crystal, symmetry, system, method, remark, result
orthorhombic Mo2C, -, -, DFT (r2SCAN), -, rms displacement along one axis at 0 K (Mo) 0.032 Å; rms displacement along one axis at 0 K (C) 0.051 Å
monoclinic LiSr2AtO6, "C2/m, no. 12", -, DFT (r2SCAN), -, distance to the next valence band 0.09 eV
hexagonal CsMnBr3, "P6_3/mmc, no. 194", (0001) plane strained biaxially by -1%, hybrid DFT (HSE06), not the ground state, net moment 1.00 μB/atom
CoRuRh6, P4/mmm, -, DFT (r2SCAN), -, shear modulus 161 GPa; Young's modulus 404 GPa; Poisson ratio 0.25; density 12 g/cm³; hydrostatic bulk modulus 273 GPa; universal anisotropy index 0.39
tetragonal BaAu2F8, "I-4, no. 82", -, DFT (r2SCAN), -, mean Bader basin volume (Ba) 23.6 Å³; mean Bader basin volume (Au) 18.7 Å³; mean Bader basin volume (F) 14.6 Å³
BaSrZrNbO6, F-43m, -, DFT (r2SCAN), -, elastic constant (C11) 345 GPa; elastic constant (C12) 90.4 GPa; elastic constant (C44) 74.2 GPa
tetragonal RuRhAl2, "P4/mmm, no. 123", -, DFT (r2SCAN), -, volume 13.2 Å³/atom
MoSb2O6, P-1, electrons, r2SCAN + spin-orbit coupling, -, highest power factor over relaxation time (300 K) 6.3 ×10¹⁰ W/(m K² s); highest power factor over relaxation time (600 K) 11 ×10¹⁰ W/(m K² s); highest power factor over relaxation time (900 K) 14 ×10¹⁰ W/(m K² s)
monoclinic SrGa4Se7, "Pc, no. 7", "temperature: 900, bands: hse06, carriers: holes, doping: 19", "AMSET without the carriers' screening of phonons (r2SCAN's bands fitted to HSE06's, with spin-orbit coupling)", -, Seebeck coefficient with 10¹⁹ holes per cm³ at 900 K by AMSET 532 μV/K; peak power factor with holes at 900 K by AMSET 1.7 μW/(cm K²); peak power factor with holes at 900 K by AMSET along the best axis 3.9 μW/(cm K²); ratio of the best axis's peak power factor with holes at 900 K by AMSET to the worst axis's at that doping 8.6; peak figure of merit with holes at 900 K for an assumed lattice 0.15
orthorhombic LaPt5Si2, "Immm, no. 71", -, DFT (r2SCAN), -, mean Bader basin volume (La) 19.8 Å³; mean Bader basin volume (Pt) 19.7 Å³; mean Bader basin volume (Si) 9.1 Å³
tetragonal La4SiSb2, "I-42d, no. 122", -, r2SCAN+rVV10, -, field gradient Vzz (Sb) -6.40 ×10²¹ V/m²; field gradient's asymmetry (Sb) 0.98; quadrupole coupling size (Sb) 84.0 MHz; highest NQR line (Sb) 22.3 MHz
monoclinic CoAsP, "P2_1, no. 4", -, DFT (r2SCAN), -, shear modulus 119 GPa; Young's modulus 285 GPa; Poisson ratio 0.20; density 6.46 g/cm³; hydrostatic bulk modulus 156 GPa; universal anisotropy index 0.69